{"compound": "BaAgSn", "space_group": "P-6m2", "method": "PBEsol", "elastic constant C33 [GPa]": 29.14, "elastic constant C44 [GPa]": 24.43, "Poisson's ratio (Hill average)": 0.276, "longitudinal speed of sound in a polycrystal [km/s]": 3.045, "transverse speed of sound in a polycrystal [km/s]": 1.694, "elastic Debye temperature [K]": 181.4}
{"compound": "monoclinic Rb2LiTiCl6", "space_group": "C2/m, monoclinic", "method": "HSE06", "calculated least direct gap [eV]": 2.79}
{"compound": "Pnma ThSe2(100) grown on P-4m2 InGaAs2(100) [zincblende (110)]", "method": "r2SCAN+rVV10", "work of separation [J/m²]": 0.50, "shortest distance across [Å]": 2.39, "interface dipole [eV]": 0.83}
{"compound": "monoclinic Be2Ge2AsP3", "space_group": "C2, monoclinic", "system": "(100) slab, top layer half a layer of P, then BeGe", "method": "r2SCAN", "outer atoms move out from slab middle (P) [Å]": 0.01}
{"compound": "trigonal SmTa26C27", "space_group": "P-3m1, trigonal", "method": "r2SCAN", "density [g/cm³]": 14.12, "energy above competing phases [meV/atom]": 21, "states at Fermi level [per eV per atom]": 0.29}
{"compound": "rhombohedral SrPtZn2", "space_group": "R3m, rhombohedral", "method": "r2SCAN", "plasma frequency [eV]": 5.30, "rms Fermi velocity [×10⁵ m/s]": 7.21, "resistivity times mean free path [×10⁻¹⁶ Ω m²]": 14.1, "lowest plasma frequency [eV]": 3.15, "highest plasma frequency [eV]": 6.10, "resistivity times mean free path along best axis [×10⁻¹⁶ Ω m²]": 11.3}
{"compound": "MoSi2N4/HfNI vdW heterojunction", "method": "r2SCAN+rVV10 with HSE06 band edges", "remark": "this method failed a lab check: barrier for holes", "hole barrier from the lower sheet into the upper [eV]": 0.786}
{"compound": "monoclinic KCuVCl5", "space_group": "C2/c, monoclinic", "method": "r2SCAN+U", "volume [Å³ per atom]": 24}
{"compound": "rhombohedral Tl2SrVCl6", "space_group": "R-3, rhombohedral", "method": "r2SCAN+U+rVV10", "electrons per atom (filled shells, Tl 6s)": 2.0, "band centre from the valence band top (filled shells, Tl 6s) [eV]": -4.54, "electrons per atom (filled shells, Tl 6p)": 0.7, "electrons per atom (filled shells, V 3d)": 3.6, "band centre from the valence band top (filled shells, V 3d) [eV]": -0.89, "electrons per atom (filled shells, Cl 3p)": 5.6}
{"compound": "monoclinic V2Al3", "space_group": "C2/m, monoclinic", "method": "r2SCAN", "shear modulus [GPa]": 95.9, "Young's modulus [GPa]": 234, "Poisson ratio": 0.22, "density [g/cm³]": 4.24, "hydrostatic bulk modulus [GPa]": 140, "universal anisotropy index": 1.3}
{"compound": "hexagonal TlScS2", "space_group": "P6_3/mmc, hexagonal", "method": "HSE06 with spin–orbit coupling", "undoped conductivity over relaxation time (900 K) [×10¹⁸ per Ω m s]": 0.0041}
{"compound": "Sc4CNO2", "space_group": "I4/mmm", "system": "neutral Sc vacancy (next to 2 C, 2 N and 2 O), 40-atom cell, from the pure elements", "method": "PBEsol", "formation energy [eV]": 5.7}
{"compound": "triclinic Ba2YAlSe5", "space_group": "P-1, triclinic", "system": "Cr_Y", "method": "r2SCAN+rVV10 with HSE06 band edges", "remark": "further charges may be stable", "zero phonon line (hole capture at charge -1) [eV]": 1.75, "relaxation energy (hole capture at charge -1) [eV]": 0.64, "mean phonon energy (hole capture at charge -1) [meV]": 16, "lower bound on the Huang Rhys factor (hole capture at charge -1)": 40.5, "classical barrier to nonradiative capture (hole capture at charge -1) [eV]": 0.48, "emission peak if radiative (hole capture at charge -1) [eV]": 1.11}
{"compound": "NiAgCu2", "space_group": "I-4m2", "method": "r2SCAN", "lowest optical phonon at the zone centre (negative if imaginary) [cm⁻¹]": 132.3, "resistivity from phonons at 300 K (in the basal plane) [μΩ cm]": 3.091, "resistivity from phonons at 300 K (along c) [μΩ cm]": 2.744, "electron-phonon coupling constant λ": 0.106, "electrons' mean free path at 300 K [nm]": 30.74}
{"compound": "tetragonal MgGa2O4", "space_group": "P4_122, tetragonal", "system": "Zn_Ga, site 4c at 0.25 0.25 0.38, in the growth that favours it most", "method": "r2SCAN with HSE06 band edges", "remark": "further charges may be stable", "formation energy with Fermi level at valence band top (charge 0) [eV]": 1.61, "formation energy with Fermi level at valence band top (charge -1) [eV]": 3.08}
{"compound": "rhombohedral Ba8SrAu6", "space_group": "R-3, rhombohedral", "method": "r2SCAN+rVV10", "plasma frequency [eV]": 1.55, "rms Fermi velocity [×10⁵ m/s]": 2.80, "resistivity times mean free path [×10⁻¹⁶ Ω m²]": 66.4, "lowest plasma frequency [eV]": 1.12, "highest plasma frequency [eV]": 2.17, "resistivity times mean free path along best axis [×10⁻¹⁶ Ω m²]": 40.5}